With r2SCAN, we obtain for Ni5Pd4Pt in P4/mmm, no. 123 a distance between the nearest nickel and palladium atoms of 2.61 angstrom and a distance between the nearest nickel and platinum atoms of 2.61 angstrom.
Calculations on wurtzstannite Cu2MnGeSe4 with r2SCAN yield a distance between the nearest germanium and selenium atoms of 2.39 angstrom, a distance between the nearest copper and selenium atoms of 2.40 angstrom and a distance between the nearest manganese and selenium atoms of 2.52 angstrom.